NaTlPuBr$_6$ [P$\bar{3}$1c, trigonal] | r²SCAN+U | principal EFG component V$_{zz}$ at the Na site 0.045 ×10²¹ V/m² | electric field gradient asymmetry η at the sodium nucleus 0.00 | magnitude of the Na quadrupole coupling constant 0.114 MHz | highest ν$_{NQR}$(Na) 0.057 MHz | principal EFG component V$_{zz}$ at the Tl site -0.95 ×10²¹ V/m² | electric field gradient asymmetry η at the thallium nucleus 0.00
K2Cd2Si2O7 [P-31m] | r2SCAN | principal EFG component V$_{zz}$ at the Si site 3.85 ×10²¹ V/m² | electric field gradient asymmetry η at the silicon nucleus 0.00